Within DFT-HSE06, Zn<sub>3</sub>HgO<sub>4</sub> (space group P-4m2) is found to have a unit cell volume of 105.1 Å³ and a number of formula units Z of 1. HfS<sub>2</sub>Cl<sub>2</sub> (space group C2/m) was studied in r2SCAN+D3(BJ), where its unit cell volume (20 atoms) equals 455.1 Å³ and its volume per atom equals 22.76 Å³.